Simulation summary

Within HSE06 + spin-orbit coupling, CuBe2GaTe4 (I-42m) is found to have an undoped thermopower at 900 K with ∇T along a of 29 μV K⁻¹ and a Seebeck coefficient along c at zero doping and T = 900 K of -108 μV K⁻¹. C10H10Br6N2O2U (P-1) was studied in r2SCAN+rVV10, where its bulk modulus B equals 13 GPa. CrXeF6 (P21/c) was studied in r2SCAN+U+rVV10 and HSE06, where its position of the strongest infrared absorption band equals 508 cm-1, its integrated intensity of the strongest infrared absorption band equals 515 km/mol, its sum of infrared (IR) band intensities equals 2388 km/mol and its frequency of the highest polar LO mode equals 781 cm-1. SrHfS3 (R-3) was studied in TASK, where its direction-averaged hole mass m_h (harmonic mean) equals 0.732 m0 and its median optical transition energy equals 7.142 eV.